alpha-CsPbBr3 / GW (G0W0 from LDA) / calculated smallest valence-to-conduction band gap at the same k-point: 2.645 eV
RbPtUS3 (Cmcm) / r2SCAN (remark: One compound that might be among its lowest competing phases, Rb2Pt4U6S17 (structure by analogy, space group P4/mnc, with 58 atoms in its primitive cell), went uncalculated, so the energy above the hull may be too low) / E above hull: 37 meV per atom
CsTi9Sn3Bi4 (P-6m2, No. 187) / r²SCAN+rVV10 / volume: 24.5 Å³/atom
HfPd5In4 (P4/mmm, No. 123), neutral vacant Pd site (site 2 of 3), 40-atom cell / r2SCAN / density of states within about 0.4 eV of the Fermi energy: 0.343 states/eV per atom
YMnInTe3 (Cmcm) / r²SCAN+rVV10 shifted to the HSE06 gap / refractive index for 589 nm light polarised parallel to the a-axis: 4.06 / index of refraction along b at a wavelength of 589 nm: 3.75 / refractive index at 589 nm for light polarized along c: 3.95
Na4Ba3P4 (Immm, No. 71) / HSE06 / calculated energy gap: 0.91 eV
Ca2CdSnCl8 (P2/m, No. 10) / r²SCAN+SOC / magnitude of the valence-band spin splitting: 0.00 meV / valence-band linear Rashba/Dresselhaus spin-splitting coefficient: 0.00 eV Å / energy separation of the spin-split conduction bands: 0.00 meV / spin-splitting coefficient α for conduction electrons: 0.00 eV Å
Ba2SrAl2P4 (C2/m, No. 12) / r²SCAN+rVV10 and r²SCAN / ν of the strongest IR band: 297 cm⁻¹ / maximum IR mode intensity: 1207 km/mol / combined IR intensity of all vibrational modes: 5034 km/mol / highest polar LO phonon frequency: 457 cm⁻¹